{"formula": "CoIn3", "sg": "P42/mnm", "xc": "r²SCAN + spin-orbit coupling", "remark": "The undoped crystal's own electrons and holes change the coefficient by 10 μV/K or more up to 10²¹ per cm³ at 300 K, up to 10²¹ at 600 K and up to 10²¹ at 900 K, and the second set's often at heavier doping and lower temperature too. Those values, of which some even have their sign reversed, hang on the overlap, and on giving electrons and holes the same relaxation time", "300 K conductivity-to-relaxation-time ratio (undoped) [×10¹⁸ per Ω m s]": 98, "600 K conductivity-to-relaxation-time ratio (undoped) [×10¹⁸ per Ω m s]": 99, "900 K conductivity-to-relaxation-time ratio (undoped) [×10¹⁸ per Ω m s]": 100}